Calculations on Ga₂AgKS₄ in I4̄2m with r2SCAN yield a cell volume V of 380.9 Å³ and a number of atoms in the cell of 16. Calculations on YbNpP₂O₈ in C2 with r2SCAN yield a cell volume V of 298.1 Å³ and a number of atoms in the cell of 24.